Q: What does r2SCAN+rVV10 give for Cs₂Ag₂NpSe₄ (space group C2/m, No. 12)?
A: The magnetic moment is 0.0 μB/atom.